DFT results

rigid-ion Morse (force field) gives ordered Sr₀.₅Ca₀.₅SnO₃ (Imm2) a unit cell volume of 258.7 Å³, a number of atoms in the cell of 20 and a volume per atom of 12.93 Å³.
WC predicts that rock-salt CsF (Fm-3m) has a unit cell volume of 211.5 Å³, a number of atoms in the cell of 8 and a volume per atom of 26.44 Å³.
r2SCAN predicts that Cs₂SiP₂ (Ibam) has a unit cell volume of 668.9 Å³ and a number of atoms in the cell of 20.
PET-OMat-S (machine-learned potential) gives In₆PSb₅ (C222) a unit cell volume of 832.0 Å³ and a number of atoms in the cell of 24.
r2SCAN gives beta-sodium metavanadate a unit cell volume of 290.2 Å³, a number of atoms in the cell of 20 and a volume per atom of 14.51 Å³.
r2SCAN gives Hf₃SiC (Pm3̄m) a unit cell volume (Z = 1) of 85.79 Å³.
HSE06 predicts that Pd2Pt3Ag4 (Fmm2) has a unit cell volume of 575.8 Å³ and a number of formula units Z of 4.
PBE gives TaWSi4 (F222) a unit cell volume (Z = 4) of 343.3 Å³ and a volume per atom of 14.30 Å³.
r2SCAN gives Pb2Sn2S3Se (P4mm) a unit cell volume of 213.7 Å³, a number of atoms in the cell of 8 and a volume per atom of 26.71 Å³.
LDA gives Mo₂S₃Se (P3m1) a unit cell volume of 104.9 Å³ and a number of formula units Z of 1.
BEEF-vdW predicts that thenardite-type cadmium orthosilicate has a unit cell volume (Z = 8) of 737.0 Å³.
PET-OMat-S (machine-learned potential) predicts that HfPd₅In₄ (P4/mmm) has a unit cell volume (10 atoms) of 182.7 Å³.
r2SCAN gives Co₂Ni₃In (P2₁/m) a unit cell volume (12 atoms) of 145.1 Å³.
MACE-MPA-0 (machine-learned potential) predicts that AlRu (R3̄m) has a unit cell volume (hexagonal axes, Z = 3) of 81.76 Å³.
r2SCAN predicts that Ho₂Ni₂In (Cmmm) has a unit cell volume (Z = 2) of 197.8 Å³.
r2SCAN predicts that CuVF₆ (I4/mmm) has a unit cell volume (Z = 2) of 230.9 Å³.